At the r²SCAN+rVV10 level, CsRbTe5 in Cm shows a bandgap pressure coefficient αP of -141 meV/GPa, a computed volumetric deformation potential of the energy gap of 2.52 eV, a computed aV (lowest direct gap) of 3.28 eV and a B of 17.8 GPa.
At the r2SCAN meta-GGA level, SrCa2O3 in P-3m1 shows a bandgap pressure coefficient αP of -5.2 meV/GPa, a computed volumetric deformation potential of the energy gap of 0.56 eV, a computed aV (lowest direct gap) of 0.91 eV and a B of 108 GPa.
At the r²SCAN+U level, CrCs2F6 in Fm-3m shows a bandgap pressure coefficient αP of -25.3 meV/GPa, a computed volumetric deformation potential of the energy gap of 0.47 eV, a computed aV (lowest direct gap) of 0.27 eV, a d ln μ/d ln V of the magnetic moment μ of 0.01 and a B of 18.4 GPa.
According to r2SCAN meta-GGA, In2GeS4 in Pnma has a bandgap pressure coefficient αP of 95.4 meV/GPa, a computed volumetric deformation potential of the energy gap of -4.09 eV, a computed aV (lowest direct gap) of -4.09 eV and a B of 42.9 GPa.
At the r²SCAN+rVV10 level, AlHg2AgTe4 in I-42m shows a bandgap pressure coefficient αP of 69.9 meV/GPa, a computed volumetric deformation potential of the energy gap of -3.24 eV, a computed aV (lowest direct gap) of -3.24 eV and a B of 46.3 GPa.
At the r2SCAN meta-GGA level, Ru3LaBa4O12 in C2/m shows a bandgap pressure coefficient αP of -1.1 meV/GPa, a computed volumetric deformation potential of the energy gap of 0.12 eV, a computed aV (lowest direct gap) of 0.25 eV, a d ln μ/d ln V of the magnetic moment μ of 0.63 and a B of 109 GPa.
At the r2SCAN meta-GGA level, BaCuP2O7 in P-1 shows a bandgap pressure coefficient αP of 10.7 meV/GPa, a computed volumetric deformation potential of the energy gap of -0.61 eV, a computed aV (lowest direct gap) of -0.52 eV, a d ln μ/d ln V of the magnetic moment μ of 0.09 and a B of 56.6 GPa.
According to r²SCAN+rVV10, C7H13CoN6 in P21/m has a bandgap pressure coefficient αP of 11.7 meV/GPa, a computed volumetric deformation potential of the energy gap of -0.18 eV, a computed aV (lowest direct gap) of -0.41 eV and a B of 15.1 GPa.
According to r²SCAN+rVV10, As2Cl4F6 in P4/n has a bandgap pressure coefficient αP of 31.0 meV/GPa, a computed volumetric deformation potential of the energy gap of -0.51 eV, a computed aV (lowest direct gap) of -0.67 eV and a B of 16.4 GPa.
At the r²SCAN+rVV10 level, Ga3Cu3Te4Se2 in Cc shows a bandgap pressure coefficient αP of 61.4 meV/GPa, a computed volumetric deformation potential of the energy gap of -3.80 eV, a computed aV (lowest direct gap) of -3.80 eV and a B of 61.8 GPa.
According to r²SCAN+rVV10, In2YLaSe4 in P2/m has a bandgap pressure coefficient αP of -166 meV/GPa, a computed volumetric deformation potential of the energy gap of 6.67 eV, a computed aV (lowest direct gap) of 6.51 eV and a B of 40.3 GPa.
According to r2SCAN meta-GGA, Tl2WO4 in P-3m1 has a bandgap pressure coefficient αP of -118 meV/GPa, a computed volumetric deformation potential of the energy gap of 3.24 eV, a computed aV (lowest direct gap) of 3.16 eV and a B of 27.4 GPa.
At the r²SCAN+rVV10 level, C30H28N2NiS4 in P-1 shows a bandgap pressure coefficient αP of -2.1 meV/GPa, a computed volumetric deformation potential of the energy gap of 0.02 eV, a computed aV (lowest direct gap) of 0.01 eV and a B of 11.4 GPa.
At the r²SCAN+U level, SnMn2F8 in C2/m shows a bandgap pressure coefficient αP of 6.2 meV/GPa, a computed volumetric deformation potential of the energy gap of -0.32 eV, a computed aV (lowest direct gap) of -0.36 eV, a d ln μ/d ln V of the magnetic moment μ of 0.01 and a B of 50.7 GPa.
At the r2SCAN meta-GGA level, Re4Sr11O24 in I41/a shows a bandgap pressure coefficient αP of 7.4 meV/GPa, a computed volumetric deformation potential of the energy gap of -0.71 eV, a computed aV (lowest direct gap) of -0.87 eV, a d ln μ/d ln V of the magnetic moment μ of 0.77 and a B of 97.0 GPa.
According to r²SCAN+U, CaTiO5P in C2/c has a bandgap pressure coefficient αP of -5.6 meV/GPa, a computed volumetric deformation potential of the energy gap of 0.62 eV, a computed aV (lowest direct gap) of 0.62 eV, a d ln μ/d ln V of the magnetic moment μ of 0.07 and a B of 111 GPa.
At the r2SCAN meta-GGA level, MnSc2Se4 in Fd-3m shows a bandgap pressure coefficient αP of -30.9 meV/GPa, a computed volumetric deformation potential of the energy gap of 1.99 eV, a computed aV (lowest direct gap) of 1.99 eV, a d ln μ/d ln V of the magnetic moment μ of 0.09 and a B of 64.4 GPa.
According to r2SCAN meta-GGA, ordered Hg0.5Zn0.5S in P-4m2 has a bandgap pressure coefficient αP of 34.4 meV/GPa, a computed volumetric deformation potential of the energy gap of -2.34 eV, a computed aV (lowest direct gap) of -2.34 eV and a B of 68.0 GPa.
According to r2SCAN meta-GGA, ScAgS2 in R3m has a bandgap pressure coefficient αP of -40.6 meV/GPa, a computed volumetric deformation potential of the energy gap of 2.93 eV, a computed aV (lowest direct gap) of 1.78 eV and a B of 72.2 GPa.
At the r²SCAN+rVV10 level, C12H26Br2N2O2 in P-1 shows a bandgap pressure coefficient αP of 215 meV/GPa, a computed volumetric deformation potential of the energy gap of -2.37 eV, a computed aV (lowest direct gap) of -2.37 eV and a B of 11.0 GPa.
At the r²SCAN+rVV10 level, SnAg2BaSe4 in I222 shows a bandgap pressure coefficient αP of -77.1 meV/GPa, a computed volumetric deformation potential of the energy gap of 2.65 eV, a computed aV (lowest direct gap) of 2.36 eV and a B of 34.4 GPa.
According to r2SCAN meta-GGA, BiTlCs2F6 in Fm-3m has a bandgap pressure coefficient αP of -153 meV/GPa, a computed volumetric deformation potential of the energy gap of 5.03 eV, a computed aV (lowest direct gap) of 5.03 eV and a B of 33.0 GPa.
According to r2SCAN meta-GGA, TaBa2O5 in Pnma has a bandgap pressure coefficient αP of -20.4 meV/GPa, a computed volumetric deformation potential of the energy gap of 1.68 eV, a computed aV (lowest direct gap) of 1.79 eV, a d ln μ/d ln V of the magnetic moment μ of 0.05 and a B of 82.5 GPa.
At the r2SCAN meta-GGA level, ZrCu2Sr2S5 in C2/m shows a bandgap pressure coefficient αP of -37.4 meV/GPa, a computed volumetric deformation potential of the energy gap of 2.32 eV, a computed aV (lowest direct gap) of 1.63 eV and a B of 61.9 GPa.